First-principles data

Eu3Sb4S9 (space group Pnma) was studied in HSE06, corrected for spin-orbit coupling, where its formation energy equals -1.04 eV per atom.

Within r²SCAN+rVV10, EuCl$_{3}$ (space group #11) is found to have a rms displacement along one axis at 298 K (Eu) of 0.106 Å and a rms displacement along one axis at 298 K (Cl) of 0.117 Å.

Ca-site Eu in ZnCaOS (space group #186) (defect formation energy minimized over growth conditions) was studied in r²SCAN with HSE06 band edges, where its formation energy with Fermi level at valence band top (charge +1) equals -1.91 eV and its formation energy with Fermi level at valence band top (charge 0) equals 0.03 eV.

the SnAlMo$_{3}$Nb$_{3}$ (3$\bar{2}$$\bar{1}$2) surface (space group #146) was studied in r2SCAN, where its surface energy equals 2.47 J/m².

Ba2ZnGa3Sn4 (space group P-4m2) was studied in r2SCAN, where its interband ε2 (3 eV) equals 18 and its interband ε2 (5 eV) equals 5.1.

Within r2SCAN, FeMnB (space group #63) is found to have a resistivity times mean free path along worst axis of 17.8 ×10⁻¹⁶ Ω m² and a spin polarisation of current of -1 %.

CoF$_{2}$ (space group #136) was studied in r²SCAN+U, where its distance to the next valence band of its spin equals 0.03 eV.

BaErCuS3 (space group Cmcm) (at 300 K) was studied in r2SCAN, where its frequency below which heat is carried in 100 nm grains (50%) equals 68 cm-1 and its frequency below which heat is carried in 100 nm grains (90%) equals 120 cm-1.